According to r²SCAN, Ca3Cu2In3 (C2/m) has a resistivity–mean free path product along the worst axis of 22.7 ×10⁻¹⁶ Ω m².

According to r²SCAN, FePdAu2 (P4/mmm) has a resistivity–mean free path product along the worst axis of 14.3 ×10⁻¹⁶ Ω m² and a spin polarisation of the current of 46 %.

At the r²SCAN level, Al2Au3Ti (P63/mmc) shows a resistivity–mean free path product along the worst axis of 29.0 ×10⁻¹⁶ Ω m².

According to r²SCAN, Fe3Rh4Ti (P4/mmm) has a resistivity–mean free path product along the worst axis of 15.1 ×10⁻¹⁶ Ω m² and a spin polarisation of the current of -7 %.

At the r²SCAN level, GdNiSb2 (P4/nmm) shows a resistivity–mean free path product along the worst axis of 51.0 ×10⁻¹⁶ Ω m².

According to r²SCAN, Ba5Si4 (C2/m) has a resistivity–mean free path product along the worst axis of 164 ×10⁻¹⁶ Ω m².

According to r²SCAN, B3CrMn (Cmcm) has a resistivity–mean free path product along the worst axis of 40.5 ×10⁻¹⁶ Ω m².

At the r²SCAN level, Au5InY4 (P4/mmm) shows a resistivity–mean free path product along the worst axis of 21.4 ×10⁻¹⁶ Ω m².

At the r²SCAN level, Ca3RhZn3 (C2/m) shows a resistivity–mean free path product along the worst axis of 30.1 ×10⁻¹⁶ Ω m².

At the r²SCAN level, CuZn2Ga (Pmmn) shows a resistivity–mean free path product along the worst axis of 13.6 ×10⁻¹⁶ Ω m².

At the r²SCAN level, Y4AgS2 (Cmcm) shows a resistivity–mean free path product along the worst axis of 50.3 ×10⁻¹⁶ Ω m².

At the r²SCAN level, B4Mn2Ti (Immm) shows a resistivity–mean free path product along the worst axis of 19.5 ×10⁻¹⁶ Ω m² and a spin polarisation of the current of 13 %.